Calculated properties

Calculations on tetragonal LaCoPtSi2 (space group P4/nmm, No. 129) (using the LaIrPtSi2 cell parameters) with PBEsol+DMFT yield an electronic heat capacity coefficient γ of 13.755 mJ/(mol K²).
Calculations on monoclinic Y3Au2Zn4 (space group C2/m, No. 12) with r2SCAN yield an energy above hull of 16 meV/atom, a cohesive energy of 3.42 eV/atom, a states at Fermi level of 0.62 per eV per atom, an unenhanced Sommerfeld coefficient of 13.23 mJ/(mol K²), a density of 8.37 g/cm³ and a formation energy with spin-orbit coupling of -0.654 eV/atom.
With r²SCAN+rVV10, harmonic, we obtain for hexagonal Ge3Sb2O9 (space group P63/m, No. 176) a ratio of the lowest phonon gap's upper edge to its lower (1 if there is no gap) by r2SCAN of 1.12, a zero-point energy by r2SCAN of 70.4 meV per atom and a vibrational entropy at 298 K by r2SCAN of 312 J/(mol K).
Calculations on trigonal Mg3Pd4In2 (space group P-3m1, No. 164) with r2SCAN yield an energy above hull of 30 meV/atom, a cohesive energy of 3.56 eV/atom, a states at Fermi level of 0.35 per eV per atom, an unenhanced Sommerfeld coefficient of 7.38 mJ/(mol K²) and a density of 7.91 g/cm³.
Calculations on monoclinic Sc2Ta2C3 (space group C2/m, No. 12) with r2SCAN yield an energy above hull of 42 meV/atom, a cohesive energy of 7.42 eV/atom, a states at Fermi level of 0.39 per eV per atom, an unenhanced Sommerfeld coefficient of 6.37 mJ/(mol K²), a density of 8.55 g/cm³ and a formation energy with spin-orbit coupling of -0.730 eV/atom.
Calculations on K3MnH5 (space group I4/mcm) with r2SCAN yield a vibrational entropy (50 K) of 28.8 J/(mol K), a vibrational entropy (100 K) of 81.0 J/(mol K), a vibrational entropy (200 K) of 160.2 J/(mol K), a vibrational entropy (298 K) of 218.7 J/(mol K), a vibrational entropy (600 K) of 342.9 J/(mol K) and a vibrational entropy (1000 K) of 446.4 J/(mol K).
With r²SCAN+U, we obtain for orthorhombic Ba2Ti2O5 (space group Imma, No. 74) an energy above hull of 48 meV/atom, a states at Fermi level of 0.08 per eV per atom, an unenhanced Sommerfeld coefficient of 1.62 mJ/(mol K²) and a density of 5.54 g/cm³.
With r2SCAN, we obtain for hexagonal Zr5BSb3 (space group P63/mcm, No. 193) an energy above hull of 0.0 meV/atom, a cohesive energy of 5.59 eV/atom, a states at Fermi level of 0.31 per eV per atom, an unenhanced Sommerfeld coefficient of 6.66 mJ/(mol K²), a density of 7.64 g/cm³ and a formation energy with spin-orbit coupling of -0.891 eV/atom.